Sr4CaF10 (I4/m), electrons by r²SCAN + spin-orbit coupling => thermopower at 900 K for a doping level of 1e+18 cm⁻³ -556 μV K⁻¹, thermopower at 900 K for a doping level of 1e+19 cm⁻³ -359 μV K⁻¹, thermopower at 900 K for a doping level of 1e+20 cm⁻³ -174 μV K⁻¹
CaBi2PdO6 (R3), at 300 K by r²SCAN => lattice thermal conductivity κL 1.9 W/(m·K), lattice thermal conductivity κl in the absence of isotopic disorder 1.9 W/(m·K), lattice thermal conductivity κL for 100 nm grains 1.6 W/(m·K), phonon thermal diffusivity 0.77 mm²/s, ρc_v 2.42 MJ/(m³ K), heat-capacity-weighted phonon–phonon linewidth in per cent of frequency 5.4
3C-SiC (F-43m), C on Si's site next to N on C's site by HSE => binding energy of the complex (p-type limit, EF = Ev, isolated defects minus complex) 0.05 eV, binding energy of the complex (EF = Ev + Eg/2, isolated defects minus complex) 0.05 eV, binding energy of the complex (n-type limit, EF = Ec, isolated defects minus complex) 0.53 eV, binding energy of the complex (neutral defects, isolated defects minus complex) 0.53 eV
tetragonal Zr4PdAg (P4/mmm) by r²SCAN => cell parameter a 3.296 Å, c 11.42 Å, density 7.753 g/cm3, average distance from each atom to its closest neighbor 2.959 Å, average distance from Pd to its 8 nearest neighbors 2.900 Å